Calculated properties

Q: What does DFT (r2SCAN) give for Y4ZnSe2S [P2/m]?
A: The elastic stiffness C11 is 130 GPa, the elastic stiffness C12 is 40.1 GPa, the elastic stiffness C13 is 49.1 GPa, the elastic stiffness C22 is 134 GPa, the elastic stiffness C23 is 55.6 GPa and the elastic stiffness C33 is 118 GPa.

Task: estimate the DFT (r2SCAN) result for trigonal strontium platinum tungsten oxide (SrPtWO6) [P312, #149] (evaluated at temperature T = 300 K).
Answer: phonon frequency below which 50% of the heat is carried for a grain size of 100 nm 63 cm^-1 and phonon frequency below which 90% of the heat is carried for a grain size of 100 nm 168 cm^-1